RbK2Tl3Br6 (C2/m) / r2SCAN+rVV10 / electron mass (at 21° from [101]): 0.38 m_e / electron mass (along b): 0.39 m_e / electron mass (at 20° from [10−1]): 0.69 m_e
KTlBa2F8 (P2/m) / r²SCAN / electron mass (at 9° from a): 0.85 m_e / electron mass (at 9° from the normal to the ab plane): 1.1 m_e / electron mass (along b): 2.7 m_e
K3ScCr2S6 (C2/m) / r²SCAN / electron mass (at 14° from a): 1.8 m_e / electron mass (along b): 2.6 m_e / electron mass (at 14° from the normal to the ab plane): 4.4 m_e
Lu2Ge2O7 (P-1) / r²SCAN / electron mass (at 13° from the normal to the bc plane): 0.37 m_e / electron mass (at 17° from [111]): 0.40 m_e / electron mass (at 21° from [01−1]): 0.46 m_e
C11H15NO2 (P21) / r2SCAN+rVV10 / electron mass (along a): 1.7 m_e / electron mass (along b): 5.1 m_e
Cs3Sb (P63/mmc) / r2SCAN+rVV10 / electron mass (in the ab plane): 0.26 m_e / electron mass (along c): 0.20 m_e
Ta2O5 (P2/m) / r²SCAN / electron mass (along b): 0.33 m_e / electron mass (along a): 2.9 m_e / electron mass (normal to the ab plane): 12 m_e
K2TiSi3O9·H2O (P212121) / r²SCAN / electron mass (along c): 6.0 m_e / electron mass (along b): 41 m_e
Sr3La2PuN6 (C2/m) / r²SCAN / electron mass (along b): 4.2 m_e / electron mass (at 20° from the normal to the bc plane): 4.2 m_e / electron mass (at 20° from c): 6.2 m_e
TlMn2Br6 (P-31m) / r2SCAN+U+rVV10 / electron mass (in the ab plane): 0.66 m_e / electron mass (along c): 0.54 m_e
Pb3VBr2Cl6 (C2/m) / r2SCAN+U+rVV10 / electron mass (at 16° from [10−1]): 0.78 m_e / electron mass (along b): 1.1 m_e / electron mass (at 27° from [101]): 1.9 m_e
Li3(N2H4)(BH4)3 (P21) / r²SCAN / electron mass (at 17° from the normal to the ab plane): 0.85 m_e / electron mass (along b): 1.1 m_e / electron mass (at 17° from a): 1.2 m_e